Computed values

| compound | space group | method | remark | result |
|---|---|---|---|---|
| Cl₆TaTl | C2/c, no. 15 | r²SCAN+rVV10 | - | electron effective mass at 6° from [10−1] 0.88 m_e; electron effective mass at 6° from [101] 2.5 m_e; m_e* along b 3.7 m_e |
| zirconium scandium oxide glass (Zr₀.₈₂Sc₀.₁₈O₁.₉₁) | - | r²SCAN+rVV10 | a learned potential made the glass | phonon heat capacity C_v(100 K) in the harmonic approximation 0.181 J/g·K; phonon heat capacity C_v(150 K) in the harmonic approximation 0.292 J/g·K; phonon heat capacity C_v(200 K) in the harmonic approximation 0.378 J/g·K; phonon heat capacity C_v(250 K) in the harmonic approximation 0.440 J/g·K; phonon heat capacity C_v(300 K) in the harmonic approximation 0.485 J/g·K; phonon heat capacity C_v(400 K) in the harmonic approximation 0.541 J/g·K |
| LiLa(CN2)2 | P21/m | r²SCAN | - | electric field gradient V_zz at Li 0.138 ×10²¹ V/m²; EFG asymmetry parameter η at the Li site 0.57; Li quadrupolar coupling constant C_Q (absolute value) 0.133 MHz; frequency of the uppermost Li NQR line 0.070 MHz; electric field gradient V_zz at La 12.3 ×10²¹ V/m²; EFG asymmetry parameter η at the La site 0.28 |
| As₂Ba₂CuLi | P-6m2, no. 187 | r²SCAN+SOC | - | valence-band spin-splitting energy 0.00 meV; conduction-band spin splitting 0.00 meV |
| AlPSe₄ | P222, no. 16 | r²SCAN+SOC | - | valence-band spin-splitting energy 0.00 meV; conduction-band spin splitting 8 meV |
| CsKBeBr4 | P21/m | HSE | - | calculated E_g^dir 5.94 eV; calculated electronic band gap E_g with SOC included 5.86 eV |
| AsAuBaSr | F-43m, no. 216 | r²SCAN+rVV10 | - | rate of change of the band gap with pressure -12.7 meV/GPa; calculated band gap volume deformation potential 0.57 eV; calculated change in the smallest direct energy gap per unit volumetric strain 0.62 eV; bulk modulus 45.0 GPa |
| Al₂Pt₃ZnZr₃ | Amm2, no. 38 | r²SCAN | - | imaginary part of the interband dielectric function at 3 eV 13; imaginary part of the interband dielectric function at 5 eV 11 |
| AsLi₅O₅ | C2/m, no. 12 | LDA | - | enthalpy of formation -2.07 eV atom⁻¹ |
| Am3CmV4O16 | C222 | r²SCAN | - | calculated electronic band gap E_g with SOC included 0.36 eV |
| GeLi₂O₆Rh₂ | C2/m, no. 12 | r²SCAN | - | electric field gradient V_zz at Li 0.077 ×10²¹ V/m²; EFG asymmetry parameter η at the Li site 0.30; Li quadrupolar coupling constant C_Q (absolute value) 0.074 MHz; frequency of the uppermost Li NQR line 0.038 MHz; electric field gradient V_zz at Rh 2.01 ×10²¹ V/m²; EFG asymmetry parameter η at the Rh site 0.57 |
| MgPt₄Sc₅ | P4/mmm, no. 123 | r²SCAN | doubtful | DOS within ~0.2 eV of E_F 0.617 states/eV per atom |
| As₂CaNi₂ | I4/mmm, no. 139 | r²SCAN | - | shortest Ni–As bond length 2.34 angstrom; shortest Ca–As bond length 3.15 angstrom |
| AgAl₃Mn₄ | P4/mmm, no. 123 | GGA-PBEsol | - | density ρ 6.83 g/cm^3; ΔE vs. competing phases 11 meV per atom; electronic density of states at the Fermi level N(E_F) 0.63 per eV per atom |
| Y4Ti3GeO14 | R-3m | r²SCAN with HSE06 band edges | only lower bounds | p-type pinning energy E_pin(p) − E_VBM 1.53 eV; n-type doping limit (E_CBM − E_F) 1.04 eV |
| AlIr₂Mg₃ | Fd-3m, no. 227 | r²SCAN | - | density of electronic states at ε_F 0.28 per eV per atom |